Computed values

Compound & Space group & Theory & Remark & Result \\
\hline
ZnAu3Ba3 & C2/m & DFT (r2SCAN) & - & net magnetic moment 0.00 μB/formula unit \\
CoMnEuP2 & I-4m2 & DFT (PBEsol) & another spin order may be lower & magnetic moment 6.79 μB per formula unit \\
Pt3Rh2Nd & Cmmm & PBEsol+U & another spin order may be lower & magnetic moment 2.99 μB per formula unit \\
Ni4PtPd2Fe & P4mm & DFT (r2SCAN) & another spin order may be lower & total spin moment 7.27 μB/formula unit \\
Th3YC4 & Cmmm & DFT (PBEsol) & - & magnetic moment per formula unit 0.00 μB \\
Ir4RhFe & Amm2 & mBEEF & another spin order may be lower & magnetic moment per formula unit 3.18 μB \\
CaSr & Pmma & DFT (r2SCAN) & - & total spin moment 0.01 μB/formula unit \\
Zr2Ag3F14 & C2/m & DFT (r2SCAN) & - & magnetic moment 0.00 μB/formula unit \\